{"formula": "Au4CuPd4", "sg": "No. 139", "xc": "DFT-r2SCAN", "worst-axis resistivity scaling figure of merit ρ_0 × λ [×10⁻¹⁶ Ω m²]": 10.4}
{"formula": "GaAu2Mg2", "sg": "No. 43", "xc": "rev-vdW-DF2", "mean density of states in a window of roughly ±0.2 eV centred on E_F [states/eV per atom]": 0.316}
{"formula": "YBaGe4N7", "sg": "No. 186", "xc": "DFT-r2SCAN", "electron density-of-states effective mass [m_0]": 0.26, "effective conduction band density of states (300 K) [cm^-3]": 3.4e+18, "spacing of the two lowest CBs [eV]": 0.72, "hole effective mass [m_0]": 2.2, "effective hole mass for density of states calculations [m_0]": 5.8, "valence band effective density of states N_v at 300 K [cm^-3]": 3.5e+20}
{"formula": "AlInZnO4", "sg": "No. 63", "case": "neutral V_{O} (next to 1 Al, 1 In and 1 Zn), 28-atom supercell", "xc": "evGW0@PBEsol", "computed max. energy gap near E_F [eV]": 3.120, "computed electronic gap between occupied and empty levels [eV]": 3.120}
{"formula": "VTa", "sg": "No. 129", "case": "superlattice with a 2 + 2 repeat", "xc": "DFT-r2SCAN", "ρ_0λ along c [10⁻¹⁶ Ω m²]": 5.513}
{"formula": "ZnFeGe", "sg": "No. 47", "xc": "DFT-r2SCAN", "44 component of the elastic stiffness tensor in Voigt notation [GPa]": 30.5, "55 component of the elastic stiffness tensor in Voigt notation [GPa]": 46.6, "66 component of the elastic stiffness tensor in Voigt notation [GPa]": 80.9}
{"formula": "Zn5CuY6", "sg": "No. 71", "xc": "DFT-r2SCAN", "σ_abs/V for a small spherical nanoparticle in water at λ = 400–700 nm [μm²/μm³]": 17, "σ_abs/V for a small spherical nanoparticle in water at λ = 700–1350 nm [μm²/μm³]": 7.8}
{"formula": "LiNbWO6", "sg": "R3", "xc": "r2SCAN, harmonic", "r2SCAN-calculated lowest optical vibrational frequency at Γ (minus sign for imaginary modes) [cm-1]": 127, "highest q = 0 phonon frequency from the analytic part of the r2SCAN dynamical matrix [cm-1]": 977, "lowest phonon frequency at cell-doubling wave vectors from r2SCAN (negative values denote imaginary modes) [cm-1]": 74, "largest-magnitude imaginary frequency in the r2SCAN phonon spectrum (shown as negative, 0 if none) [cm-1]": 0, "highest phonon frequency calculated with r2SCAN [cm-1]": 985, "average phonon frequency ⟨ω⟩ calculated with r2SCAN [cm-1]": 388}
{"formula": "Ba2ZnAs2", "sg": "Cmc21", "xc": "r2SCAN+rVV10", "hull distance [meV atom⁻¹]": 38, "energy of cohesion [eV/atom]": 3.59, "ρ_calc [g cm⁻³]": 5.16}
{"formula": "hexagonal ZnLiSb", "sg": "No. 186", "xc": "DFT-r2SCAN", "average Bader charge of Li [e]": 0.89, "average Bader charge of Zn [e]": 0.12, "average Bader charge of Sb [e]": -1.01}
{"formula": "Sn3Si2Ge", "sg": "No. 44", "xc": "PBE0-1/3", "min. optical phonon freq. at Γ (imag. as negative) [cm-1]": 69.97}
{"formula": "GaRh6Ru", "sg": "No. 123", "xc": "DFT-r2SCAN", "E_f [eV/atom]": -0.2}
{"formula": "K4OSe", "sg": "No. 14", "xc": "r2SCAN+rVV10", "E_f [eV/atom]": -1.2}
{"formula": "SnSrS3", "sg": "No. 62", "case": "N_{S}, multiplicity 4, Wyckoff letter c, fractional position 0.47, 0.25, 0.1", "xc": "DFT-HSE06", "ε(+/-) − E_v [eV]": 0.76, "E_c − ε(+/-) [eV]": 0.85}
{"formula": "chalcopyrite SnMgAs2", "xc": "DFT-HSE06", "E_f [eV/atom]": -0.4}
{"formula": "RbI3", "sg": "No. 62", "xc": "r2SCAN+SOC", "r2SCAN E_g w/ SOC [eV]": 1.83}